Simulation summary

We ran the relaxation of a second structure type (r2SCAN) on ScKTe2 in R-3m and found that its DFT energy gap change ΔEg (initial phase → chalcopyrite) is 1.25 eV and its volume difference of the chalcopyrite polymorph relative to the original structure is 26.5 %.